First-principles data

| formula | symmetry | case | method | remark | result |
|---|---|---|---|---|---|
| KAgMgF4 | I4mm | - | r2SCAN | - | electron DOS effective mass 0.63 m_0; effective conduction band density of states (300 K) 1.2e+19 cm⁻³; energy distance from the lowest conduction band to the next 4.88 eV; effective mass of holes 4.5 m_0; m<sub>h</sub>* (DOS) 18 m_0; N<sub>V</sub> (300 K) 1.9e+21 cm⁻³ |
| Mg<sub>2</sub>CoGa<sub>2</sub> | I4/mmm | - | r2SCAN | - | mass per unit volume 5.02 g/cm^3; energy above the convex hull of competing phases 130 meV atom⁻¹; energy of cohesion 2.83 eV per atom; density of states at the Fermi level 0.38 per eV per atom |
| S | C2 | - | r²SCAN+rVV10 | - | Bader volume averaged over S sites 25.1 Å3 |
| Ti3WAl2C2 | P3m1 | Zr substituting for Ti (site 2 of 3), 1 in 12 | PBEsol | - | ΔE<sub>sub</sub> 0.44 eV |
| Ba<sub>3</sub>La<sub>6</sub>CoCu<sub>2</sub> | P-31m | - | r2SCAN | - | ΔH<sub>f</sub> 0.07 eV per atom |
| LaNiPdSb<sub>2</sub> | P4/nmm | - | r2SCAN | - | electronic density of states at the Fermi level N(E<sub>F</sub>) 0.45 per eV per atom |
| IrRhPt10 | C2/m | +4.5% biaxial strain in the (001) plane | PBEsol | - | calculated energy gap 0.00 eV |
| Ti<sub>2</sub>GeC MAX phase | P6<sub>3</sub>/mmc | - | r2SCAN | - | 11 component of the elastic stiffness tensor in Voigt notation 305 GPa; 12 component of the elastic stiffness tensor in Voigt notation 82.6 GPa; 13 component of the elastic stiffness tensor in Voigt notation 102 GPa; 33 component of the elastic stiffness tensor in Voigt notation 315 GPa; 44 component of the elastic stiffness tensor in Voigt notation 125 GPa |
| YCuS<sub>2</sub> | P2<sub>1</sub>2<sub>1</sub>2<sub>1</sub> | - | r2SCAN | - | average on-site harmonic force constant for yttrium 132 N/m; average on-site harmonic force constant for copper 39 N/m; average on-site harmonic force constant for sulfur 117 N/m |
| ScZrN | P-6m2 | - | r2SCAN | - | relative increase in electrical resistivity with temperature at room temperature 0.38 % per K; specific electrical resistance at 77 K 7.8 uOhm cm; ρ<sub>wire</sub> (8 nm, 300 K, best of three axes) 64 uOhm cm; current-weighted carrier mean free path ℓ (300 K) 10 nm; transport relaxation time τ<sub>tr</sub> (Drude model, 300 K) 22 fs; carrier thermal conductivity at room temperature according to the Wiedemann–Franz law 15 W/m-K |
| CoAuSn4 | P4/mmm | - | r2SCAN | - | bulk elastic modulus 80 GPa |
| Te in place of As at the interface of Al(001) on GaAs(001), ending in As | - | 1.56×10¹⁴ per cm² | HSE06 | an idealized interface; the same calculation in r2SCAN failed its lab check on Si and Ge | ΔSBH for electrons (doped − undoped) -0.34 eV |
| BaInN | C2/m | - | HSE06 | - | magnitude of the largest N magnetic moment within atomic spheres 0.20 Bohr magnetons |
| MgZrN2 | I41/amd | (100) surface | r²SCAN+rVV10 | - | surface energy per unit area 1.52 J m⁻² |
| PdAuSb<sub>4</sub> | P2<sub>1</sub>/c | - | r2SCAN | - | unscreened plasma energy of the conduction electrons 4.16 eV; smallest principal value of unscreened ħω_p 4.02 eV; lowest plasmon energy ħω_pl 15.66 eV; Q<sub>LSP</sub> (−ε′/ε″) at 633 nm 0.00; percentage of solar radiation absorbed by an opaque slab 38 %; visible light transmission (VLT) through a 10 nm film 13 % |
| Ti<sub>2</sub>Co<sub>2</sub>Ag | P4/mbm | - | r2SCAN | - | interband ε<sub>2</sub> averaged over 800–2500 nm 43 |